Task: estimate the r²SCAN result for Cu2HgSe4Sn (I-4).
Answer: cell volume V 395.4 Å³, number of formula units Z 2 and volume per atom 24.71 Å³

Task: estimate the r²SCAN result for BaP2Sn2 (P42mc).
Answer: cell volume V (20 atoms) 605.6 Å³

Q: What does SevenNet-0 (machine-learned potential) give for Al2Ga3P5 (R3m)?
A: The cell volume V (hexagonal axes, 30 atoms) is 626.1 Å³ and the volume per atom is 20.87 Å³.

Task: estimate the r2SCAN+SOC result for HfN4Ti3 (Pmmm).
Answer: cell volume V (8 atoms) 80.79 Å³